crystal; space group; theory; result
SrNi(CO3)2; R-3; DFT-HSE06; computed minimum direct band gap 5.38 eV
CaHgPH; P63mc; DFT (LDA); ΔEf -0.59 eV/atom